- orthorhombic Ba$_{5}$In$_{4}$Te$_{4}$Se$_{7}$ (Imm2): r2SCAN+rVV10 theoretical band gap of the nonpolar reference structure 0.41 eV
- hexagonal La$_{4}$NS$_{3}$Cl$_{3}$ (P6$_{3}$mc): r2SCAN meta-GGA theoretical band gap of the nonpolar reference structure 1.19 eV
- C-type FeP$_{3}$O$_{9}$: r2SCAN+U theoretical band gap of the nonpolar reference structure 3.12 eV
- orthorhombic Ca$_{2}$AgBiS$_{4}$ (Fmm2): r2SCAN meta-GGA theoretical band gap of the nonpolar reference structure 0.31 eV